DFT-HSE06 predicts that K<sub>2</sub>AgPBr<sub>6</sub> in Fm-3m, cubic has a theoretical least direct gap of 2.28 eV.